Boltzmann equation in r²SCAN, with S's mass set to 127.6 gives ordered ZnTe$_{0.8}$S$_{0.2}$ in I$\bar{4}$, no. 82 (temperature: 300, mass of: S, mass: 127.6) a wave-like tunneling fraction of the lattice thermal conductivity at 300 K from the Boltzmann transport equation in r2SCAN with the mass of one element altered of 1.26 %, a 4-phonon to total scattering rate ratio τ$_{4ph}$⁻¹/τ$_{tot}$⁻¹ for heat-carrying modes with one element's mass rescaled (phonon BTE, r2SCAN, 300 K) of 13.9 %, a κ-weighted median phonon MFP at 300 K with mass substitution on one element (Boltzmann transport, r2SCAN meta-GGA) of 208.0 nm, a κ$_L$ along a at 300 K (BTE, r2SCAN, one element's mass modified) of 13.07 W/(m·K), a κ$_L$ along b at 300 K (r2SCAN, phonon BTE, modified mass for one element) of 13.07 W/(m·K) and a phonon thermal conductivity in the c direction at 300 K from the BTE with r2SCAN force constants and one element assigned a different mass of 12.47 W/(m·K).
Boltzmann equation in r²SCAN+rVV10, with Cd's mass set to 31 predicts that CdP$_4$ in P2$_1$/c, no. 14 (temperature: 300, mass of: Cd, mass: 31.0) has a wave-like tunneling fraction of the lattice thermal conductivity at 300 K from the Boltzmann transport equation in r2SCAN with the mass of one element altered of 14.17 %, a 4-phonon to total scattering rate ratio τ$_{4ph}$⁻¹/τ$_{tot}$⁻¹ for heat-carrying modes with one element's mass rescaled (phonon BTE, r2SCAN, 300 K) of 27.6 %, a κ-weighted median phonon MFP at 300 K with mass substitution on one element (Boltzmann transport, r2SCAN meta-GGA) of 5.2 nm, a κ$_L$ along a at 300 K (BTE, r2SCAN, one element's mass modified) of 1.56 W/(m·K), a κ$_L$ along b at 300 K (r2SCAN, phonon BTE, modified mass for one element) of 1.87 W/(m·K) and a phonon thermal conductivity in the c direction at 300 K from the BTE with r2SCAN force constants and one element assigned a different mass of 2.08 W/(m·K).